Simulation summary

Zr$_{2}$HfS$_{2}$Se$_{4}$ [#156], +1.5% biaxial strain in the (0001) plane, other dimensions held / HSE06+BSE / median energy of the optical transitions: 3.442 eV
NaGaW$_{2}$O$_{8}$ [#164] / MS0 / median energy of the optical transitions: 8.463 eV